1. rhombohedral Sr3Ga2O6 in R-3: r2SCANh, of the electrons alone, at long wavelengths birefringence Δn 0.015, index of refraction 1.759
2. CsTiVF6 in Imma: HSE06, on the structure from r2SCAN+U, of the electrons alone, at long wavelengths birefringence Δn 0.032, index of refraction 1.531
3. HfO2 in Pnma: PBE0, of the electrons alone, at long wavelengths birefringence Δn 0.259, index of refraction 1.895; vs measured: HfO2 (phase not stated): refractive index 1.95 (infrared)
4. orthorhombic Dy3GaO6 in Cmc2_1: r2SCAN, of the electrons alone, at long wavelengths birefringence Δn 0.038, index of refraction 1.973
5. rock-salt nickel monoxide: HSE06, on the structure from r2SCAN+U, of the electrons alone, at long wavelengths birefringence Δn 0.000, index of refraction 2.260; vs measured: size of the birefringence 0.003 (at 590 nm, thin layer, single antiferromagnetic domain below Néel temperature, optic axis [111], approximate), refractive index 2.26 (298 K, in the visible)
6. orthorhombic Mg2NbN3 in Cmc2_1: r2SCAN, of the electrons alone, at long wavelengths birefringence Δn 0.105, index of refraction 2.291
7. tetragonal Zr3GeO8 in I-42m: HSE06, of the electrons alone, at long wavelengths birefringence Δn 0.074, index of refraction 2.118